Simulation summary

MnH2 (space group I4/mmm) | MS-B86bl (remark: not the ground state) | volume of the unit cell: 38.75 Å³ | number of formula units Z: 2
InGaSe2 (space group P-6m2) | r2SCAN+D3(BJ)-ATM | volume of the unit cell (8 atoms): 217.8 Å³